First-principles data

Formula; Symmetry; Case; Theory; Remark; ω_max(Γ) [cm-1]
RaMgPH; P3m1; -0.5% biaxial strain in the (0001) plane; HSEsol; without LO-TO splitting; 1007